First-principles data

InSiS3 (R-3) by HSE06 → complexity factor of the holes in HSE06 2.9, hole mass in HSE06, in the lightest direction 0.90 mₑ, hole mass in HSE06, in the heaviest direction 0.92 mₑ, least vertical distance from the holes' band to the next, near its edge, in HSE06 0.60 eV, assured complexity factor of the holes in HSE06 2.9, assured density-of-states mass of the holes in HSE06 1.84 mₑ
Cu3SnP7 (P2_1/m, no. 11) by HSE06 → complexity factor of the holes in HSE06 2.4, hole mass in HSE06, in the lightest direction 0.30 mₑ, hole mass in HSE06, in the heaviest direction 1.06 mₑ, least vertical distance from the holes' band to the next, near its edge, in HSE06 0.22 eV, assured complexity factor of the holes in HSE06 2.4, assured density-of-states mass of the holes in HSE06 1.02 mₑ